DFT results

| Compound | Symmetry | Theory | Result |
|---|---|---|---|
| V4Si2CN | P-3m1 | MACE-MPA-0 (machine-learned potential) | cell volume V 88.61 Å³; number of formula units Z 1; volume per atom 11.08 Å³ |
| Os₂Ge₃ (osmium germanide) | P4̄c2 | DFT (LDA) | cell volume V (20 atoms) 301.2 Å³ |